First-principles data

According to r2SCAN+rVV10, SnSr3As4 (Pnma) has a ⟨V_Bader⟩(Sr) of 21.0 Å3, a ⟨V_Bader⟩(Sn) of 23.2 Å3 and a ⟨V_Bader⟩(As) of 36.1 Å3.
According to r²SCAN, Ru4Zr3Sb (R-3m) has a ⟨V_Bader⟩(Zr) of 12.7 Å3, a ⟨V_Bader⟩(Ru) of 19.8 Å3 and a ⟨V_Bader⟩(Sb) of 19.2 Å3.
According to r²SCAN, Pt3MgY2Ge4 (P-4m2) has a ⟨V_Bader⟩(Y) of 15.8 Å3, a ⟨V_Bader⟩(Mg) of 5.5 Å3, a ⟨V_Bader⟩(Pt) of 25.1 Å3 and a ⟨V_Bader⟩(Ge) of 18.6 Å3.
At the r²SCAN level, KCrUO9N (P21/c) shows a ⟨V_Bader⟩(K) of 20.6 Å3, a ⟨V_Bader⟩(Cr) of 7.3 Å3, a ⟨V_Bader⟩(U) of 14.7 Å3, a ⟨V_Bader⟩(N) of 6.1 Å3 and a ⟨V_Bader⟩(O) of 17.4 Å3.
According to r²SCAN, Sr13Al6Ge8O (C2/m) has a ⟨V_Bader⟩(Sr) of 21.6 Å3, a ⟨V_Bader⟩(Al) of 21.0 Å3, a ⟨V_Bader⟩(Ge) of 46.9 Å3 and a ⟨V_Bader⟩(O) of 16.8 Å3.
At the r2SCAN+U+rVV10 level, Fe3KCl8 (C2/m) shows a ⟨V_Bader⟩(K) of 22.1 Å3, a ⟨V_Bader⟩(Fe) of 11.7 Å3 and a ⟨V_Bader⟩(Cl) of 30.5 Å3.
According to r²SCAN, RhMg4 (I4/m) has a ⟨V_Bader⟩(Mg) of 9.8 Å3 and a ⟨V_Bader⟩(Rh) of 55.3 Å3.
At the r²SCAN level, Al5Ga2Ag (I4/mmm) shows a ⟨V_Bader⟩(Ag) of 20.2 Å3, a ⟨V_Bader⟩(Ga) of 19.3 Å3 and a ⟨V_Bader⟩(Al) of 14.4 Å3.